Mo2 O8 Rb1 Sb1 in P2/c, monoclinic by r2SCAN → mean refractive index change per unit pressure 49.06 10⁻³ per GPa, stress-optical constant C$_{max}$ 46.13 per TPa, maximum M$_{2}$ (longitudinal acoustic mode) 169.9 10⁻¹⁵ s³/kg, maximum Brillouin figure of merit n⁷p²/(ρv) 1867.4 10⁻⁹ m² s/kg
Cs2BrCl5 in P21/m by r2SCAN+rVV10 → mean refractive index change per unit pressure 54.34 10⁻³ per GPa, maximum M$_{2}$ (longitudinal acoustic mode) 134.21 10⁻¹⁵ s³/kg, maximum Brillouin figure of merit n⁷p²/(ρv) 1570.2 10⁻⁹ m² s/kg